{"compound": "CuBSe₂", "space_group": "No. 33", "method": "r2SCAN meta-GGA", "linear pressure coefficient of E_g [meV/GPa]": 7.9, "computed band-gap deformation potential dE_g/d ln V [eV]": -0.76, "computed hydrostatic deformation potential of the lowest direct gap (dE/d ln V) [eV]": -1.52, "bulk modulus [GPa]": 96.3}
{"compound": "Rh₂(SO₄)₃ (rhodium(III) sulfate)", "space_group": "No. 148", "method": "r2SCAN meta-GGA", "linear pressure coefficient of E_g [meV/GPa]": 32.8, "computed band-gap deformation potential dE_g/d ln V [eV]": -2.44, "computed hydrostatic deformation potential of the lowest direct gap (dE/d ln V) [eV]": -2.50, "bulk modulus [GPa]": 74.3}
{"compound": "Cu₁₅Nb₂V₃S₂₀", "space_group": "No. 111", "method": "r2SCAN meta-GGA", "linear pressure coefficient of E_g [meV/GPa]": 16.9, "computed band-gap deformation potential dE_g/d ln V [eV]": -0.76, "bulk modulus [GPa]": 45.1}
{"compound": "CaLaON", "space_group": "P4/mmm", "method": "r2SCAN meta-GGA", "linear pressure coefficient of E_g [meV/GPa]": -40.4, "computed band-gap deformation potential dE_g/d ln V [eV]": 4.90, "computed hydrostatic deformation potential of the lowest direct gap (dE/d ln V) [eV]": 4.98, "bulk modulus [GPa]": 121}
{"compound": "CaNb₂O₄", "space_group": "No. 57", "method": "r2SCAN meta-GGA", "linear pressure coefficient of E_g [meV/GPa]": 13.0, "computed band-gap deformation potential dE_g/d ln V [eV]": -2.13, "computed hydrostatic deformation potential of the lowest direct gap (dE/d ln V) [eV]": -1.61, "bulk modulus [GPa]": 164}
{"compound": "KCr(C2O4)2·2H2O", "space_group": "C2/m", "method": "r2SCAN+U", "linear pressure coefficient of E_g [meV/GPa]": -38.1, "computed band-gap deformation potential dE_g/d ln V [eV]": 0.74, "logarithmic volume derivative of the magnetic moment": 0.02, "bulk modulus [GPa]": 19.3}
{"compound": "LiY₃Si₂O₈F₂", "space_group": "No. 15", "method": "r2SCAN meta-GGA", "linear pressure coefficient of E_g [meV/GPa]": 29.8, "computed band-gap deformation potential dE_g/d ln V [eV]": -3.47, "computed hydrostatic deformation potential of the lowest direct gap (dE/d ln V) [eV]": -3.41, "bulk modulus [GPa]": 116}
{"compound": "KC₃O₄N₃", "space_group": "No. 12", "method": "r2SCAN meta-GGA", "linear pressure coefficient of E_g [meV/GPa]": -112, "computed band-gap deformation potential dE_g/d ln V [eV]": 1.71, "computed hydrostatic deformation potential of the lowest direct gap (dE/d ln V) [eV]": 1.19, "bulk modulus [GPa]": 15.2}
{"compound": "C₆H₁₀Cu₄I₄N₈S₂", "space_group": "No. 2", "method": "r2SCAN+rVV10", "linear pressure coefficient of E_g [meV/GPa]": 25.1, "computed band-gap deformation potential dE_g/d ln V [eV]": -0.40, "computed hydrostatic deformation potential of the lowest direct gap (dE/d ln V) [eV]": -0.70, "bulk modulus [GPa]": 15.8}
{"compound": "C10H14ClMnN5O5", "space_group": "P-1", "method": "r2SCAN+rVV10", "linear pressure coefficient of E_g [meV/GPa]": -51.6, "computed band-gap deformation potential dE_g/d ln V [eV]": 1.07, "computed hydrostatic deformation potential of the lowest direct gap (dE/d ln V) [eV]": 0.92, "logarithmic volume derivative of the magnetic moment": -0.03, "bulk modulus [GPa]": 20.6}
{"compound": "ilmenite-type silver antimonate", "method": "r2SCAN meta-GGA", "linear pressure coefficient of E_g [meV/GPa]": -10.4, "computed band-gap deformation potential dE_g/d ln V [eV]": 1.03, "computed hydrostatic deformation potential of the lowest direct gap (dE/d ln V) [eV]": 0.93, "bulk modulus [GPa]": 98.8}
{"compound": "Au₂SiS₃", "space_group": "No. 36", "method": "r2SCAN+rVV10", "linear pressure coefficient of E_g [meV/GPa]": -207, "computed band-gap deformation potential dE_g/d ln V [eV]": 4.59, "computed hydrostatic deformation potential of the lowest direct gap (dE/d ln V) [eV]": 3.13, "bulk modulus [GPa]": 22.2}
{"compound": "Mo3Te2Se4", "space_group": "P-6m2", "method": "r2SCAN+rVV10", "linear pressure coefficient of E_g [meV/GPa]": 18.7, "computed band-gap deformation potential dE_g/d ln V [eV]": -0.62, "computed hydrostatic deformation potential of the lowest direct gap (dE/d ln V) [eV]": -1.82, "bulk modulus [GPa]": 33.0}
{"compound": "RhSi3P2", "space_group": "P1", "method": "r2SCAN meta-GGA", "linear pressure coefficient of E_g [meV/GPa]": 15.3, "computed band-gap deformation potential dE_g/d ln V [eV]": -1.93, "computed hydrostatic deformation potential of the lowest direct gap (dE/d ln V) [eV]": -2.20, "bulk modulus [GPa]": 126}
{"compound": "BiSe₂ (bismuth diselenide)", "space_group": "No. 12", "method": "r2SCAN+rVV10", "linear pressure coefficient of E_g [meV/GPa]": -69.1, "computed band-gap deformation potential dE_g/d ln V [eV]": 1.32, "computed hydrostatic deformation potential of the lowest direct gap (dE/d ln V) [eV]": 3.79, "bulk modulus [GPa]": 19.1}
{"compound": "Ba2ErNbO6", "space_group": "Fm-3m", "method": "r2SCAN meta-GGA", "remark": "4f levels left out", "linear pressure coefficient of E_g [meV/GPa]": 15.6, "computed band-gap deformation potential dE_g/d ln V [eV]": -2.40, "computed hydrostatic deformation potential of the lowest direct gap (dE/d ln V) [eV]": -2.40, "bulk modulus [GPa]": 154}